Simulation summary

| Compound | Symmetry | Case | Theory | Remark | Result |
|---|---|---|---|---|---|
| monoclinic CoK₂O₃ | C2/m | - | r2SCAN+U | - | magnetic moment 0.0 μB/atom |
| B3C2N3 | R3m | - | GGA-PBE | - | bulk modulus 380 GPa |
| monoclinic I₂Te₂Th | C2/m | sheet, 1 layer | PET-MAD-S 1.6+D3(BJ) (machine-learned potential) | - | cleavage energy 0.2 J/m2 |
| K2CuVS4 | Fddd | - | r²SCAN | - | formation energy -1.2 eV/atom |
| rhombohedral AlCr₂O₆V | R3 | - | GGA-PBE | not the ground state | lattice constant a 4.984 Å; lattice constant c 13.56 Å; density 4.745 g/cm³; mean distance to the nearest neighbour 1.941 Å; mean distance from Cr to its 6 nearest neighbours 2.012 Å |
| rhombohedral ordered Ga₀.₅In₀.₅As | R3̄m | - | PET-OMat-S (machine-learned potential) | - | volume 22 Å³/atom |
| tetragonal AgS₂Tb | P4̄2₁m | - | r²SCAN | - | volume 22 Å³/atom |
| orthorhombic Bi₂Cs₂Pd | Cmcm | - | r2SCAN+rVV10 | - | density 6.58 g/cm³; energy above competing phases -38 meV/atom; cohesive energy 2.73 eV/atom |
| ThCr2Si2-type Pd₂Sb₂Sr | - | (103) surface | r2SCAN+rVV10 | - | work function 3.9 eV |
| B2 GaRu | - | at 4.5 GPa | r²SCAN | - | density of states within about 0.2 eV of the Fermi level 0.829 states/eV per atom; mean Fermi velocity 5.069 10⁵ m/s |
| ScAl2N3 | P3m1 | +3% uniaxial strain along [0001] | PBEsol on HSE06 bands+SOC | - | electron mobility at 300 K (mean over directions) 35.59 cm²/(V s); electron mobility at 300 K (along the stress) 54.36 cm²/(V s); electron mobility at 300 K (across the stress, on average) 26.21 cm²/(V s); hole mobility at 300 K (mean over directions) 12.57 cm²/(V s); hole mobility at 300 K (along the stress) 2.966 cm²/(V s); hole mobility at 300 K (across the stress, on average) 17.37 cm²/(V s) |
| Li3Sb | Fm-3m | +5.4% shear strain between [001] and [110] | GGA-PBEsol | - | lowest optical phonon at the zone centre (negative if imaginary) 153.2 cm⁻¹ |
| monoclinic BiLaO₈Sb₂ | C2 | - | r²SCAN | - | electronic permittivity 4.51; lowest optical vibration at Γ 86 cm⁻¹; highest vibration at Γ, with the longitudinal shift 718 cm⁻¹; mean frequency of the polar vibrations 162 cm⁻¹ |
| tetragonal CuO₂Sn | P4mm | sheet, 3 layers | PBE+D3(BJ) | doubtful | cleavage energy 0.5 J/m2 |
| orthorhombic Ga₄PtY | Cmcm | - | r²SCAN | - | density 8.59 g/cm³; cohesive energy 4.23 eV/atom; states at Fermi level 0.26 per eV per atom |
| VO2F | Cc | - | r²SCAN | - | electronic permittivity 4.37 |